Q: What does r2SCAN+U give for the scandium titanium oxide ScTi2O5 (space group Cc, No. 9)?
A: The unit cell volume (32 atoms) is 360.6 Å³.

Task: estimate the PET-OMat-S (machine-learned potential) result for the Co-Sn compound Co3Sn4 (space group R-3m, No. 166).
Answer: unit cell volume (hexagonal axes) 388.8 Å³ and number of formula units Z 3

Task: estimate the DFT-LDA result for Pb1 S1 Se1 Sn1 (space group Pm, No. 6).
Answer: unit cell volume 198.3 Å³ and number of formula units Z 2

Q: What does r2SCAN meta-GGA give for Ag5Cu4 (space group I4/mmm)?
A: The unit cell volume (Z = 2) is 264.7 Å³ and the volume per atom is 14.71 Å³.

Q: What does HSE06 hybrid DFT give for BaScCu2Si2 (space group P-3m1)?
A: The unit cell volume is 121.5 Å³ and the number of formula units Z is 1.

Q: What does HSE06 hybrid DFT give for Hf6NiBi2 (space group P-62m)?
A: The unit cell volume (9 atoms) is 192.2 Å³ and the volume per atom is 21.35 Å³.

Task: estimate the DFT-LDA result for the Cd-Zn-Sn compound CdZnSn (space group P63mc, No. 186).
Answer: unit cell volume (Z = 2) 129.4 Å³ and volume per atom 21.57 Å³

Task: estimate the r2SCAN meta-GGA result for O3 Si1 Zn1 (space group R-3c, No. 167).
Answer: unit cell volume (hexagonal axes) 320.3 Å³ and number of formula units Z 6